First-principles data

According to r2SCAN, Fe6Ni3Si2Ge (space group Imm2, no. 44) has a mean separation ⟨d⟩ between silicon and its 8 closest neighbors of 2.438 Å.